Simulation summary

crystal & symmetry & functional & result \\
\hline
tetragonal Ca$_{2}$Pt$_{4}$ZnAl$_{3}$ & P$\bar{4}$m2 & DFT (r2SCAN) & unit cell volume 184.2 Å³; number of formula units Z 1 \\
InGaPSb & P3m1 & DFT-LDA & unit cell volume 106.7 Å³; number of formula units Z 1 \\
Mg3WO6 & Pc & r2SCAN+U & unit cell volume (20 atoms) 204.2 Å³ \\
orthorhombic Nb$_{3}$MoCo$_{2}$ & Fmm2 & PET-OMat-S (machine-learned potential) & unit cell volume (Z = 4) 366.3 Å³ \\